Computed values

Crystal & Symmetry & Method & Remark & Mixing energy relative to InAl₂N₂P and GaAl₂N₂P in the P3m1 structure [meV atom⁻¹] \\
\hline
ordered In₀.₅Ga₀.₅Al₂N₂P & Cm & MS2 & doubtful: it includes the strain energy of another functional's geometry & -2.182 \\